DFT results

Q: What does LDA give for AlIn3As4 (Cc, No. 9)?
A: The volume of the conventional unit cell is 835.7 Å³ and the number of formula units Z is 4.

Q: What does modified Tersoff (force field) give for Si (Ia-3, No. 206)?
A: The volume of the conventional unit cell is 289.8 Å³ and the number of atoms in the cell is 16.